Computed values

r2SCAN run on V5Se4 (space group C2/m), (20-1) surface, ending in Se over V finished: surface energy per unit area = 0.37 J/m2
r2SCAN+rVV10 run on Sb2Te3 (100) surface (space group #12) finished: surface energy per unit area = 0.21 J/m2
r2SCAN run on Mg8Hg16Cd7ZnS32 (110) surface (space group #121) finished: surface energy per unit area = 0.40 J/m2
r2SCAN run on CaSc2O4 (001) surface (space group #62) finished: surface energy per unit area = 1.20 J/m2
r2SCAN run on beta-Li3TaO4 (space group C2/c), (001) surface, ending in Li3TaO4 over Li3TaO4 finished: surface energy per unit area = 0.98 J/m2
r2SCAN run on Ba9In4 (110) surface (space group #87), terminated by half a layer of Ba, with Ba and In beneath finished: surface energy per unit area = 0.48 J/m2
r2SCAN+rVV10 run on Ca5Sb3 (space group P63/mcm), (11-22) surface finished: surface energy per unit area = 0.76 J/m2
r2SCAN run on Hf2Mn3Ir (space group P63/mmc), (11-20) surface finished: surface energy per unit area = 2.17 J/m2
PBEsol run on In5Cl3I2 (space group C2/m), (100) surface, 12.7 Å film finished: surface energy per unit area = 0.01 J/m2
HSE06 run on Sr2CuO2Br (space group R-3m), (11-20) surface, 8.0 Å film finished: surface energy per unit area = 0.61 J/m2
r2SCAN run on BaZr5O11 (001) surface (space group #14) finished: surface energy per unit area = 1.12 J/m2
r2SCAN run on CsBaVO4 (120) surface (space group #19) finished: surface energy per unit area = 0.45 J/m2
r2SCAN run on Ba3Ca2Si2N6 (110) surface (space group #15) finished: surface energy per unit area = 0.82 J/m2
r2SCAN run on LiO3 (130) surface (space group #44) (remark: may be polar) finished: surface energy per unit area = 0.42 J/m2
r2SCAN run on MgAg4Al2 (space group R-3m), (0001) surface, 13.9 Å film finished: surface energy per unit area = 0.76 J/m2
vdW-DF run on NbW3Mo8 (010) surface (space group #65), thickness t = 14.1 Å (remark: doubtful: it includes the strain energy of another functional's geometry) finished: surface energy per unit area = 3.28 J/m2